| Compound | Space group | Theory | Net magnetic moment [μB/formula unit] |
|---|---|---|---|
| Cs4SrBr6 | R-3c, no. 167 | r2SCAN+rVV10 | 0.00 |
| Sc2CoGa | P4/mmm | DFT-LDA | 0.00 |